First-principles data

LaZnSi [P-6m2] / DFT (r2SCAN) / shear modulus of elasticity 62.6 GPa / modulus of elasticity 149 GPa / Poisson ratio 0.19 / density 5.69 g/cc / inverse volume compressibility 80.2 GPa / Ranganathan–Ostoja-Starzewski anisotropy index 0.11
TmNiAl$_2$ [Cmcm, orthorhombic] / DFT (r2SCAN) / shear modulus of elasticity 67 GPa / modulus of elasticity 167 GPa